Calculated properties

When SrPbHf2O6 in Imm2 (+2% [001] uniaxial strain) is calculated with PBEsol, the lowest zone-center optical phonon frequency (negative if imaginary) is 43.00 cm⁻¹, the one-third of the trace of the high-frequency dielectric tensor is 5.414 and the mean long-wavelength refractive index is 2.327. We ran r2SCAN+rVV10 on LaBiSb in Cmce and found that its imaginary part of the dielectric constant due to interband transitions at 0.5 eV is 47, its imaginary part of the dielectric constant due to interband transitions at 0.75 eV is 19, its imaginary part of the dielectric constant due to interband transitions at 1 eV is 13, its imaginary part of the dielectric constant due to interband transitions at 1.25 eV is 15, its imaginary part of the dielectric constant due to interband transitions at 1.5 eV is 13 and its imaginary part of the dielectric constant due to interband transitions at 2 eV is 11.